{"formula": "monoclinic CrGeTe6", "sg": "C2/m", "xc": "r2SCAN+rVV10", "barycentre of the filled part of the Te 5s band referenced to the Fermi energy [eV]": -11.22, "electron occupation of the 5p subshell per tellurium atom": 4.1, "barycentre of the filled part of the Te 5p band referenced to the Fermi energy [eV]": -2.87}
{"formula": "TiP-type hafnium phosphide", "sg": "P63/mmc", "xc": "r²SCAN", "bulk modulus K [GPa]": 153}